FePd5 (Cmmm) by GGA-PBEsol → current-weighted MFP at room temperature 37 nm, transport spin polarization P (majority minus minority) 75 %